Task: estimate the r²SCAN result for orthorhombic Sc₃Co₄Si₄ (Immm).
Answer: NN Co–Si separation 2.35 angstrom and NN Sc–Si separation 2.72 angstrom

Task: estimate the r²SCAN result for tetragonal ordered YTa₀.₅Nb₀.₅Si (P4̄m2).
Answer: NN Nb–Si separation 2.72 angstrom, NN Ta–Si separation 2.72 angstrom and NN Y–Si separation 2.97 angstrom

Task: estimate the r²SCAN result for Na3Sr2RuO6 (C2/m).
Answer: NN Ru–O separation 1.99 angstrom, NN Na–O separation 2.30 angstrom and NN Sr–O separation 2.45 angstrom

Task: estimate the r²SCAN result for orthorhombic TiNb₃Ga₄ (Pmn2₁).
Answer: first-neighbor distance r(Ga–Ga) 2.69 angstrom, NN Nb–Ga separation 2.72 angstrom and NN Ti–Ga separation 2.72 angstrom

Q: What does r²SCAN give for hexagonal Sc₆PdSb₂ (P6̄2m)?
A: The NN Sc–Pd separation is 2.72 angstrom and the NN Sc–Sb separation is 2.99 angstrom.

Task: estimate the r²SCAN result for cubic NaBa₂CuH₆ (Fm3̄m).
Answer: NN Cu–H separation 1.83 angstrom, NN Na–H separation 2.23 angstrom and NN Ba–H separation 2.88 angstrom

Q: What does r²SCAN give for tetragonal Sc₅Ni₂Au (I4/mcm)?
A: The first-neighbor distance r(Ni–Ni) is 2.60 angstrom, the NN Sc–Ni separation is 2.66 angstrom and the NN Sc–Au separation is 2.99 angstrom.

Task: estimate the r²SCAN result for BaTiPoO6 (P-31c).
Answer: NN Ti–O separation 1.97 angstrom, NN Po–O separation 2.05 angstrom and NN Ba–O separation 2.73 angstrom

Task: estimate the r²SCAN result for hexagonal ordered TiPdIn₀.₅Ga₀.₅ (P6̄m2).
Answer: NN Pd–Ga separation 2.60 angstrom, NN Pd–In separation 2.60 angstrom and first-neighbor distance r(Ti–Ti) 2.65 angstrom

Task: estimate the r2SCAN+rVV10 result for orthorhombic BaMgSe₂ (Cmcm).
Answer: NN Mg–Se separation 2.54 angstrom and NN Ba–Se separation 3.30 angstrom

Task: estimate the r²SCAN result for rhombohedral Tb₂Fe₁₇N₃ (R3̄m).
Answer: NN Fe–N separation 1.89 angstrom, first-neighbor distance r(Fe–Fe) 2.41 angstrom and NN Tb–N separation 2.51 angstrom

Task: estimate the r²SCAN result for rhombohedral Cu₂CoTi₃S₈ (R3̄m).
Answer: NN Cu–S separation 2.24 angstrom, NN Co–S separation 2.35 angstrom and NN Ti–S separation 2.43 angstrom